First-principles data

Compound & Symmetry & Method & Remark & Formation energy [eV/atom] \\
\hline
Pb$_3$SnS$_4$ & No. 123 & PET-OMAD-S (machine-learned potential) & - & -0.53 \\
Ba$_3$GeO & No. 62 & DFT-PBEsol & - & -1.39 \\
RuPt$_2$Au & No. 123 & DFT-PBEsol & - & 0.04 \\
CsZr2N3 & P-3m1 & DFT-r2SCAN & - & -1.43 \\
BaBi$_2$Al$_2$O$_7$ & No. 155 & DFT (LDA) & doubtful: it includes the strain energy of another functional's geometry & -2.48 \\
Cd4P2I3 & Pbca & vdW-DF-cx & - & -0.32 \\
Ni$_4$PdPt$_5$ & No. 47 & DFT-r2SCAN & - & -0.11 \\
MgAu$_2$AgAl$_2$ & No. 164 & PET-OMat-S (machine-learned potential) & - & -0.40 \\